When Pd8Pt7OsF48 (R-3) is calculated with r²SCAN0, the unit cell volume (hexagonal axes) is 2523 Å³ and the number of formula units Z is 3.

When antifluorite dirubidium selenide is calculated with mBEEF, the unit cell volume (Z = 4) is 530.6 Å³ and the volume per atom is 44.22 Å³.

We ran SOGGA11 on AlNiMoW (F$\bar{4}$3m) and found that its unit cell volume is 233.4 Å³ and its number of formula units Z is 4.

We ran r²SCAN0 on SnZnAg$_{2}$S$_{3}$Se (Cm) and found that its unit cell volume is 377.1 Å³, its number of formula units Z is 2 and its volume per atom is 23.57 Å³.

We ran r2SCAN on Au$_{2}$YLa (Amm2) and found that its unit cell volume (8 atoms) is 206.0 Å³.

When Ni$_{4}$Cr (I4/m) is calculated with MS-B86bl, the unit cell volume (Z = 2) is 104.6 Å³ and the volume per atom is 10.46 Å³.

We ran r2SCAN on ZnHgPb$_{2}$S$_{4}$ (P3m1) and found that its unit cell volume is 224.0 Å³, its number of formula units Z is 1 and its volume per atom is 28.00 Å³.

When indium oxide chloride (Pmmn) is calculated with HSEsol, the unit cell volume (6 atoms) is 122.3 Å³ and the volume per atom is 20.38 Å³.

When lead nickelate (R$\bar{3}$) is calculated with HSE06, the unit cell volume (hexagonal axes) is 356.4 Å³ and the number of formula units Z is 6.

We ran r2SCAN on Ruddlesden–Popper TiLaNaO$_{4}$ and found that its unit cell volume (14 atoms) is 185.1 Å³.

When PtVTiS$_{6}$ (Cm) is calculated with LDA, the unit cell volume is 307.5 Å³ and the number of formula units Z is 2.

We ran PBEsol on Ti$_{3}$Zr$_{2}$N$_{5}$ (I4/mmm) and found that its unit cell volume is 209.0 Å³ and its number of atoms in the cell is 20.

When Mg$_{6}$SSe$_{5}$ (P31m) is calculated with SevenNet-0 (machine-learned potential), the unit cell volume (Z = 1) is 316.2 Å³ and the volume per atom is 26.35 Å³.

We ran MACE-MPA-0 (machine-learned potential) on Pb$_{2}$InAg (P$\bar{6}$m2) and found that its unit cell volume is 235.8 Å³ and its number of atoms in the cell is 8.

When Pd5SnP (P4/mmm) is calculated with r²SCAN+rVV10+SOC, the unit cell volume (Z = 1) is 107.8 Å³.

We ran r²SCANh on MgCa$_{7}$Si$_{8}$Te$_{8}$O$_{48}$ (P312) and found that its unit cell volume is 831.6 Å³ and its number of atoms in the cell is 72.